First-principles data

At the PET-OMAD-S (machine-learned potential) level, trititanium aluminide (space group P63/mmc) shows a unit cell volume (8 atoms) of 129.0 Å³.
At the r²SCAN level, ScPt2Zn (space group I4/mmm) shows a unit cell volume (8 atoms) of 125.0 Å³.